When tetragonal Rb$_2$CoNpO$_6$ (rubidium cobalt neptunium oxide) (space group No. 139) is calculated with r2SCAN+U, the nearest-neighbour Co–O distance is 1.84 Å, the nearest-neighbour Np–O distance is 1.85 Å and the nearest-neighbour Rb–O distance is 2.86 Å. When hexagonal Hf-Pd-Cu-Al compound HfPdCuAl (space group No. 187) is calculated with r²SCAN, the nearest-neighbour Cu–Al distance is 2.51 Å, the nearest-neighbour Pd–Al distance is 2.58 Å and the nearest-neighbour Hf–Pd distance is 2.73 Å. We ran r²SCAN on tetragonal Sc-Cu-In compound Sc$_2$Cu$_2$In (space group No. 136) and found that its NN Cu–Cu separation is 2.50 Å, its nearest-neighbour Sc–Cu distance is 2.70 Å and its nearest-neighbour Cu–In distance is 2.87 Å. We ran r2SCAN+rVV10 on monoclinic RbHgAuS$_2$ (rubidium mercury gold sulfide) (space group No. 13) and found that its nearest-neighbour Au–S distance is 2.31 Å, its nearest-neighbour Hg–S distance is 2.62 Å and its nearest-neighbour Rb–S distance is 3.35 Å. When Zr2In3 (space group P4/m) is calculated with r²SCAN, the NN In–In separation is 2.99 Å and the nearest-neighbour Zr–In distance is 2.99 Å. When K2BaNpO5 (space group Immm) is calculated with r2SCAN+U, the nearest-neighbour Np–O distance is 2.02 Å, the nearest-neighbour K–O distance is 2.66 Å and the nearest-neighbour Ba–O distance is 3.00 Å. We ran r²SCAN on hexagonal Yb-Ga compound YbGa$_2$ (space group No. 191) and found that its NN Ga–Ga separation is 2.50 Å and its nearest-neighbour Yb–Ga distance is 3.13 Å. When tetragonal V$_3$S$_2$ (vanadium sulfide) (space group No. 139) is calculated with r2SCAN+rVV10, the nearest-neighbour V–S distance is 2.40 Å. When Sr3LaIn4 (space group P4/mmm) is calculated with r²SCAN, the nearest-neighbour La–In distance is 3.43 Å and the nearest-neighbour Sr–In distance is 3.50 Å. When triclinic CoCrV$_4$O$_{12}$ (cobalt chromium vanadium oxide) (space group No. 1) is calculated with r2SCAN+U, the nearest-neighbour V–O distance is 1.64 Å, the nearest-neighbour Cr–O distance is 1.96 Å and the nearest-neighbour Co–O distance is 1.98 Å. We ran r2SCAN+rVV10 on orthorhombic CsNa$_3$I$_4$ (cesium sodium iodide) (space group No. 65) and found that its nearest-neighbour Na–I distance is 3.15 Å and its nearest-neighbour Cs–I distance is 3.62 Å. When Ca2IrCu3 (space group R-3m) is calculated with r²SCAN, the NN Cu–Cu separation is 2.56 Å, the nearest-neighbour Ir–Cu distance is 2.66 Å and the nearest-neighbour Ca–Ir distance is 3.01 Å. We ran r²SCAN on rhombohedral Sr-Pd-Au compound Sr$_2$Pd$_5$Au$_{12}$ (space group No. 166) and found that its nearest-neighbour Pd–Au distance is 2.73 Å, its NN Pd–Pd separation is 2.75 Å and its nearest-neighbour Sr–Pd distance is 3.24 Å. We ran r²SCAN on monoclinic Hf-Ir compound HfIr (space group No. 11) and found that its nearest-neighbour Hf–Ir distance is 2.73 Å. When orthorhombic HgAg$_2$GeO$_4$ (space group No. 42) is calculated with r²SCAN, the nearest-neighbour Ge–O distance is 1.75 Å, the nearest-neighbour Hg–O distance is 2.15 Å and the nearest-neighbour Ag–O distance is 2.32 Å. When monoclinic Ca-Sn-Bi compound Ca$_4$SnBi$_2$ (space group No. 12) is calculated with r2SCAN+rVV10, the nearest-neighbour Ca–Sn distance is 3.08 Å and the nearest-neighbour Ca–Bi distance is 3.24 Å.